Calculations on RbBaSr3MgSbTe4 (P4/nmm) with r2SCAN meta-GGA yield a modulus of rigidity (G) of 17 GPa and a Young's modulus of elasticity of 42 GPa.